MgN4Sc2Zr in I-42m, no. 121 by r²SCAN => enthalpy of formation -1.6 eV/atom
AsCuSiZr in P4/nmm, no. 129 by HSE06 + SOC => a-axis electrical conductivity per relaxation time σ/τ of the undoped material at 300 K 340 ×10¹⁸ per Ω m s, a-axis electrical conductivity per relaxation time σ/τ of the undoped material at 600 K 330 ×10¹⁸ per Ω m s, a-axis electrical conductivity per relaxation time σ/τ of the undoped material at 900 K 320 ×10¹⁸ per Ω m s, intrinsic σ/τ along c at 300 K 86 ×10¹⁸ per Ω m s, intrinsic σ/τ along c at 600 K 86 ×10¹⁸ per Ω m s, intrinsic σ/τ along c at 900 K 88 ×10¹⁸ per Ω m s